According to DFT-r2SCAN, La3Ru2Ag (space group P4/mmm, No. 123) has a La 5d contribution to N(EF) in states per eV per La atom of 0.34, a La 4f contribution to N(EF) in states per eV per La atom of 0.044, a Ru 4d contribution to N(EF) in states per eV per Ru atom of 0.37 and an Ag 4d contribution to N(EF) in states per eV per Ag atom of 0.019.

At the DFT-r2SCAN level, TlCm3O6 (space group Cmc21) shows a hole effective mass along [001] of 6.7 m0, a hole effective mass along the a axis of 10 m0 and an effective mass of holes in the b direction of 11 m0.

According to r2SCAN + SOC, negative charge carriers (e⁻) in SrGa2O4 (space group P21/c, No. 14) has a S (600 K, doping 1e+18 cm⁻³) of -458 uV/K, a S (600 K, doping 1e+19 cm⁻³) of -264 uV/K and a S (600 K, doping 1e+20 cm⁻³) of -100 uV/K.

At the r2SCAN+U level, BaTi8O16 (space group I-4, No. 82) shows a volume per atom of 12.3 Å^3/atom.